PtAg in P4/nmm, No. 129, superlattice with 2/2 periodicity; MS-B86bl; mean density of states in a window of roughly ±0.4 eV centred on EF: 0.797 states/eV per atom
amorphous 49.6La2O3–18.5Al2O3–31.9SiO2 (mol%); DFT-r2SCAN (remark: a learned potential made the glass); formation energy per atom: -3.450 eV/atom